Computed values

hexagonal La2PdAgGe2 [P-6m2, no. 187] was studied in DFT (PBEsol), where its elastic constant C33 equals 82.55 GPa, its elastic constant C44 equals 34.42 GPa, its Poisson's ratio (Hill average) equals 0.337, its longitudinal speed of sound in a polycrystal equals 4.015 km/s, its transverse speed of sound in a polycrystal equals 1.991 km/s and its elastic Debye temperature equals 234.4 K.